Computed values

the neodymium yttrium lutetium oxide NdYLu2O6 (space group R32, No. 155) was studied in HSE06 (remark: another spin order may be lower), where its total spin moment equals 3.0 μB/formula unit.
Within r2SCAN, intermetallic Ti6NbIn3 (space group P2_1/m, No. 11) is found to have a magnetic moment of 2.39 μB/formula unit.